DFT results

When Pr<sub>3</sub>Au<sub>3</sub>Bi<sub>4</sub> intermetallic [I-43d] (600 K) is calculated with r2SCAN+rVV10, the Λ<sub>median</sub> of heat-carrying phonons is 27 nm, the median group velocity of heat-carrying phonons is 1.7 km s⁻¹ and the median relaxation time of heat-carrying phonons is 15 ps.
We ran r2SCAN on HgMoO<sub>4</sub> (mercury molybdenum oxide) [C2/c] (600 K) and found that its Λ<sub>median</sub> of heat-carrying phonons is 7.9 nm, its median group velocity of heat-carrying phonons is 2.0 km s⁻¹ and its median relaxation time of heat-carrying phonons is 4.2 ps.